V₁₁IrTi₅CrSr₆O₄₈ [P1]
functional: r2SCAN
computed band gap: 0.8 eV

WK₂F₆ [C2/m]
functional: HSE06
computed band gap: 2.1 eV

SnTiNiS₃ [P2₁/m]
functional: HSE06
computed band gap: 0.6 eV

SnIn₂GeAs₂ [P1]
functional: LDA
computed band gap: 0.0 eV

Rh₃Mn [Pm-3m]
functional: r2SCAN
computed band gap: 0.0 eV

TaInNF₃ [Cmc2₁]
functional: HSE06
computed band gap: 1.9 eV

NbC [P-6m2], +1.6% uniaxial strain along [0001], other dimensions held
functional: PBEsol
computed band gap: 0.0 eV
experiment: unstrained NbC (NaCl type, Fm-3m): band gap = 0 eV (a metal, no gap)

CdHgF₅ [C2/c]
functional: r2SCAN
computed band gap: 0.2 eV

Sn₃InLa₃ [C2/m]
functional: r2SCAN
computed band gap: 0.0 eV

C₂₆H₂₄Cl₂N₈NiO₁₀S₂ [P-1]
functional: r2SCAN+rVV10
computed band gap: 2.1 eV

Ba₂F₅ [Ibam]
functional: AM05
computed band gap: 0.0 eV

Bi₆Ca₈Sr [R-3]
functional: HSE06
computed band gap: 1.2 eV

C₁₂H₁₅ClO₃S [C2]
functional: HSE06
computed band gap: 4.6 eV

GeSiS4 [I-4]
functional: GW (G0W0@r2SCAN)
computed band gap: 4.2 eV

Mo2NiRh9 [P-1]
functional: r2SCAN
computed band gap: 0.0 eV

Sn2Se3S [R-3m]
functional: HSE06
computed band gap: 1.0 eV